First-principles data

| formula | symmetry | theory | result |
|---|---|---|---|
| CuLaSiTe4 | P4/nbm | r²SCAN+rVV10 | unit cell volume 421.8 Å³; number of atoms in the cell 14 |
| CaPtO3 | Cmcm | B3LYP | volume of the conventional unit cell (Z = 4) 235.0 Å³; volume per atom 11.75 Å³ |
| rutile O2Ti | - | Buckingham (force field) | volume of the unit cell 60.73 Å³; number of formula units Z 2 |
| ordered Mg0.5Zn0.5TiO3 | R3 | r²SCAN | volume of the unit cell (hexagonal axes, 30 atoms) 308.7 Å³ |
| AuSnZr | P-6m2 | r²SCAN | unit cell volume (6 atoms) 124.2 Å³ |
| Ga4Mg7 | P-6m2 | r²SCAN | unit cell volume 219.9 Å³; number of formula units Z 1; volume per atom 19.99 Å³ |
| Pt4Ru | I4/mmm | GGA-PBE | cell volume (Z = 2) 152.3 Å³; volume per atom 15.23 Å³ |
| fcc Pt | - | GGA-PBE | unit cell volume (4 atoms) 62.51 Å³ |
| Al4SrY | I-4m2 | SevenNet-0 (machine-learned potential) | cell volume (12 atoms) 297.0 Å³; volume per atom 24.75 Å³ |
| ordered Zn0.5Cd0.5S | P-4m2 | PET-OMat-S (machine-learned potential) | conventional cell volume 92.09 Å³; number of atoms in the cell 4; volume per atom 23.02 Å³ |
| ordered Na0.75Li0.25PO3 | C2 | r²SCAN | unit cell volume 977.6 Å³; number of atoms in the cell 80 |
| Ti | Pm-3n | EAM (force field) | unit cell volume 146.0 Å³; number of atoms in the cell 8 |